DFT results

We ran PBEsol+D3(BJ) on tetracyanoethylene (C₆N₄) (space group P2₁/c) and found that its electron band mass is 1.50 m_e.